DFT results

Formula & Space group & System & Method & Result \\
\hline
BeK4P2 & R-3m, No. 166 & T = 300 K & r²SCAN+rVV10 & single-grain lattice thermal conductivity κl (a axis, 100 nm grain) 1.4 W/(m K); b-axis lattice thermal conductivity of a single 100 nm grain 1.4 W/(m K); lattice thermal conductivity along the c axis within a single 100 nm grain 1.2 W/(m K) \\
Sr3TaP3O & Pnma & at 300 K & r²SCAN+rVV10 & single-grain lattice thermal conductivity κl (a axis, 100 nm grain) 2.6 W/(m K); b-axis lattice thermal conductivity of a single 100 nm grain 2.8 W/(m K); lattice thermal conductivity along the c axis within a single 100 nm grain 1.5 W/(m K) \\
BNaO3Sr & P21/c, No. 14 & T = 300 K & DFT (r2SCAN) & single-grain lattice thermal conductivity κl (a axis, 100 nm grain) 1.8 W/(m K); b-axis lattice thermal conductivity of a single 100 nm grain 1.5 W/(m K); lattice thermal conductivity along the c axis within a single 100 nm grain 1.6 W/(m K) \\
AgCuIn2Te4 & I-4, No. 82 & T = 300 K & r²SCAN+rVV10 & single-grain lattice thermal conductivity κl (a axis, 100 nm grain) 1.6 W/(m K); b-axis lattice thermal conductivity of a single 100 nm grain 1.6 W/(m K); lattice thermal conductivity along the c axis within a single 100 nm grain 1.4 W/(m K) \\
TbOCl & P4/nmm & at 600 K & DFT (r2SCAN) & single-grain lattice thermal conductivity κl (a axis, 100 nm grain) 3.4 W/(m K); b-axis lattice thermal conductivity of a single 100 nm grain 3.4 W/(m K); lattice thermal conductivity along the c axis within a single 100 nm grain 0.73 W/(m K) \\
AsBaMgSbSr & Cmc21, No. 36 & T = 600 K & r²SCAN+rVV10 & single-grain lattice thermal conductivity κl (a axis, 100 nm grain) 1.1 W/(m K); b-axis lattice thermal conductivity of a single 100 nm grain 0.56 W/(m K); lattice thermal conductivity along the c axis within a single 100 nm grain 0.92 W/(m K) \\
N3Sc2Y & P-3m1, No. 164 & T = 300 K & DFT (r2SCAN) & single-grain lattice thermal conductivity κl (a axis, 100 nm grain) 11 W/(m K); b-axis lattice thermal conductivity of a single 100 nm grain 11 W/(m K); lattice thermal conductivity along the c axis within a single 100 nm grain 8.5 W/(m K) \\
ZrSn2O6 & P-31m & at 600 K & DFT (r2SCAN) & single-grain lattice thermal conductivity κl (a axis, 100 nm grain) 5.7 W/(m K); b-axis lattice thermal conductivity of a single 100 nm grain 5.7 W/(m K); lattice thermal conductivity along the c axis within a single 100 nm grain 5.2 W/(m K) \\
BiCs2SbSr2 & P4mm, No. 99 & T = 300 K & r²SCAN+rVV10 & single-grain lattice thermal conductivity κl (a axis, 100 nm grain) 0.82 W/(m K); b-axis lattice thermal conductivity of a single 100 nm grain 0.82 W/(m K); lattice thermal conductivity along the c axis within a single 100 nm grain 0.43 W/(m K) \\
FeO7P2Pb & P21/c, No. 14 & T = 600 K & r²SCAN+U & single-grain lattice thermal conductivity κl (a axis, 100 nm grain) 0.78 W/(m K); b-axis lattice thermal conductivity of a single 100 nm grain 1.1 W/(m K); lattice thermal conductivity along the c axis within a single 100 nm grain 0.74 W/(m K) \\
Ca3Cu2P4Zn2 & P-3m1, No. 164 & T = 300 K & DFT (r2SCAN) & single-grain lattice thermal conductivity κl (a axis, 100 nm grain) 4.9 W/(m K); b-axis lattice thermal conductivity of a single 100 nm grain 4.9 W/(m K); lattice thermal conductivity along the c axis within a single 100 nm grain 2.0 W/(m K) \\
Cl6Cs2LiRu & P-3m1, No. 164 & T = 300 K & r²SCAN+rVV10 & single-grain lattice thermal conductivity κl (a axis, 100 nm grain) 0.69 W/(m K); b-axis lattice thermal conductivity of a single 100 nm grain 0.69 W/(m K); lattice thermal conductivity along the c axis within a single 100 nm grain 1.1 W/(m K) \\
BaNiO5Y2 & Immm, No. 71 & T = 300 K & r²SCAN+U & single-grain lattice thermal conductivity κl (a axis, 100 nm grain) 3.4 W/(m K); b-axis lattice thermal conductivity of a single 100 nm grain 2.8 W/(m K); lattice thermal conductivity along the c axis within a single 100 nm grain 2.1 W/(m K) \\
Fr2CaH4 & I4/mmm & at 300 K & DFT (r2SCAN) & single-grain lattice thermal conductivity κl (a axis, 100 nm grain) 2.3 W/(m K); b-axis lattice thermal conductivity of a single 100 nm grain 2.3 W/(m K); lattice thermal conductivity along the c axis within a single 100 nm grain 0.84 W/(m K) \\
InGa2N3 & Cmc21 & at 600 K & DFT (r2SCAN) & single-grain lattice thermal conductivity κl (a axis, 100 nm grain) 11 W/(m K); b-axis lattice thermal conductivity of a single 100 nm grain 12 W/(m K); lattice thermal conductivity along the c axis within a single 100 nm grain 15 W/(m K) \\
B2Ba2Mg2O10Te & Cmce, No. 64 & T = 600 K & DFT (r2SCAN) & single-grain lattice thermal conductivity κl (a axis, 100 nm grain) 1.9 W/(m K); b-axis lattice thermal conductivity of a single 100 nm grain 1.5 W/(m K); lattice thermal conductivity along the c axis within a single 100 nm grain 1.4 W/(m K) \\
Na6MnO4 & P63mc & at 300 K & r²SCAN+U & single-grain lattice thermal conductivity κl (a axis, 100 nm grain) 1.6 W/(m K); b-axis lattice thermal conductivity of a single 100 nm grain 1.6 W/(m K); lattice thermal conductivity along the c axis within a single 100 nm grain 1.8 W/(m K) \\
BaCrFSe2 & P21/m, No. 11 & T = 600 K & DFT (r2SCAN) & single-grain lattice thermal conductivity κl (a axis, 100 nm grain) 0.83 W/(m K); b-axis lattice thermal conductivity of a single 100 nm grain 1.7 W/(m K); lattice thermal conductivity along the c axis within a single 100 nm grain 0.60 W/(m K) \\
Rb4Sb2Zn & R-3m, No. 166 & T = 300 K & r²SCAN+rVV10 & single-grain lattice thermal conductivity κl (a axis, 100 nm grain) 0.67 W/(m K); b-axis lattice thermal conductivity of a single 100 nm grain 0.67 W/(m K); lattice thermal conductivity along the c axis within a single 100 nm grain 0.52 W/(m K) \\
MgRuO4 & P2/c & at 300 K & DFT (r2SCAN) & single-grain lattice thermal conductivity κl (a axis, 100 nm grain) 4.6 W/(m K); b-axis lattice thermal conductivity of a single 100 nm grain 3.9 W/(m K); lattice thermal conductivity along the c axis within a single 100 nm grain 9.9 W/(m K) \\
FeMo2NaO8 & C2/c, No. 15 & T = 300 K & r²SCAN+U & lattice thermal conductivity along the c axis within a single 100 nm grain 0.84 W/(m K) \\
KLiSe & P4/nmm, No. 129 & T = 300 K & DFT (r2SCAN) & single-grain lattice thermal conductivity κl (a axis, 100 nm grain) 3.8 W/(m K); b-axis lattice thermal conductivity of a single 100 nm grain 3.8 W/(m K); lattice thermal conductivity along the c axis within a single 100 nm grain 1.8 W/(m K) \\
GdS2 & P21/c, No. 14 & T = 300 K & DFT (r2SCAN) & single-grain lattice thermal conductivity κl (a axis, 100 nm grain) 1.8 W/(m K); b-axis lattice thermal conductivity of a single 100 nm grain 2.3 W/(m K); lattice thermal conductivity along the c axis within a single 100 nm grain 2.1 W/(m K) \\
monazite-type CaO4S & P21/c, No. 14 & T = 600 K & DFT (r2SCAN) & single-grain lattice thermal conductivity κl (a axis, 100 nm grain) 1.4 W/(m K); b-axis lattice thermal conductivity of a single 100 nm grain 1.2 W/(m K); lattice thermal conductivity along the c axis within a single 100 nm grain 1.3 W/(m K) \\